Calculated properties

formula & symmetry & theory & remark & E$_{form}$ [eV atom⁻¹] & lab value \\
\hline
BaCaZr$_{2}$O$_{6}$ & R32 & DFT (r2SCAN) & - & -3.54 & - \\
Zr$_{2}$TiAl$_{3}$Si$_{4}$ & Cmmm & DFT-PBE & - & -0.56 & - \\
Nb$_{3}$Ag & Pm$\bar{3}$m & PET-OMat-S (machine-learned potential) & - & 0.25 & - \\
HfTaGaC & R3m & DFT (r2SCAN) & - & -0.67 & - \\
NiFeCr4S8 & P2/m & DFT (r2SCAN) & - & -0.89 & - \\
Cu4ScGa3O8 & P-3m1 & DFT-PBE & - & -1.55 & - \\
Na2LiInAs2 & Ibam & r2SCAN+rVV10 & - & -0.63 & - \\
ThIr & Pnma & DFT (r2SCAN) & - & -1.06 & - \\
wulfenite (PbMoO4) & I41/a & DFT (r2SCAN) & - & -1.97 & formation enthalpy -1051.9 kJ/mol (wulfenite, 298.15 K) \\
Ti$_{2}$VO$_{6}$ & C2/m & r2SCAN+U+rVV10 & - & -2.98 & - \\
Sr2Pd2Al & Fdd2 & DFT (r2SCAN) & - & -0.69 & - \\
CrNi$_{3}$ & I4/mmm & DFT (r2SCAN) & - & 0.02 & - \\
LiCu$_{2}$P$_{2}$ & I4/mmm & r2SCAN+rVV10 & - & -0.38 & - \\
β-cristobalite-type GeO$_{2}$ & I$\bar{4}$2d & r2SCAN+D3(BJ) & doubtful: it includes the strain energy of another functional's geometry & -1.72 & GeO2 (phase not stated): formation enthalpy -580 kJ/mol (298 K) \\
Y$_{2}$ScGaN$_{4}$ & R$\bar{3}$m & DFT (r2SCAN) & doubtful: it includes the strain energy of another functional's geometry & -1.53 & - \\
HfWN$_{2}$ & P$\bar{6}$m2 & DFT-PBEsol & - & -1.05 & - \\
ordered Sc$_{0.5}$In$_{0.5}$N & R$\bar{3}$m & PET-OMAD-S (machine-learned potential) & - & -0.94 & - \\
ZrBr$_{4}$ & P2/c & HSE06+D3 & - & -1.51 & ZrBr4 (Pa-3): formation enthalpy -803 kJ/mol, or -1.66 eV/atom (298 K) \\
Sc$_{3}$NiAlSi$_{4}$ & Cmmm & DFT (r2SCAN) & - & -0.70 & - \\
Ta$_{2}$OTe$_{4}$Br$_{10}$ & P$\bar{1}$ & r2SCAN+D4 & - & -0.93 & - \\
NbTeI & C2/m & r2SCAN+rVV10 & - & -0.61 & - \\
WCl3 & R-3c & r2SCAN+U+rVV10 & - & -1.02 & - \\
RbCd$_{4}$SnAs$_{2}$ & R$\bar{3}$m & DFT-PBEsol & - & -0.15 & - \\
SiNF & R$\bar{3}$m & r2SCAN+D4 & - & -2.08 & - \\
Ti$_{2}$ZrC$_{3}$ & I4/mmm & DFT-PBEsol & - & -0.84 & - \\
BiHgOS & C2/m & r2SCAN+rVV10 & - & -0.74 & - \\
Fe2C & Pnnm & DFT (r2SCAN) & - & 0.20 & Fe2C (phase not stated): formation enthalpy 4.93 kcal/mol (298 K) \\
Li$_{2}$NiGe & I4/mmm & DFT (r2SCAN) & - & -0.21 & - \\
PbZnSSe & P3m1 & DFT-PBE & - & -0.48 & - \\
Lu$_{2}$Ag$_{2}$CdSe$_{5}$ & C2/m & r2SCAN+rVV10 & - & -1.18 & - \\
Na11Hg2Cd2 & P-3m1 & DFT (r2SCAN) & - & -0.09 & - \\
NdZn3As3 & P63/mmc & DFT (r2SCAN) & - & -0.68 & - \\